Computed values

We ran self-consistent phonons (a learned potential corrected by r2SCAN, on DFT's structure as the potential relaxed it when warm) on BaZn$_2$O$_3$ (barium zinc oxide) (space group Immm, #71) and found that its SCPH stabilisation temperature with a machine-learned force field corrected to the r2SCAN level is 0.0 K, its degree of anharmonicity σ at 600 K from SCPH with a machine-learned potential corrected to r2SCAN, neglecting zero-point vibrations is 0.37, its static frequency of the softest cell-doubling mode at 600 K (SCPH, r2SCAN-corrected potential) is 57 cm⁻¹, its lowest static optical phonon frequency at Γ (SCPH, r²SCAN-corrected potential, 600 K) is 90 cm⁻¹, its static frequency of the softest zone-centre optic mode, when that mode is polar, from SCPH at 600 K using an r²SCAN-corrected interatomic potential is 90 cm⁻¹ and its static frequency of the softest supercell mode at 600 K from SCPH with an r2SCAN-corrected MLIP is 37 cm⁻¹.
We ran self-consistent phonons (a learned potential corrected by r2SCAN, on DFT's structure as the potential relaxed it when warm) on Ag$_4$AsSe$_4$Cl (space group I$\bar{4}$, #82) (temperature: 600) and found that its SCPH stabilisation temperature with a machine-learned force field corrected to the r2SCAN level is 0.0 K and its degree of anharmonicity σ at 600 K from SCPH with a machine-learned potential corrected to r2SCAN, neglecting zero-point vibrations is 0.51.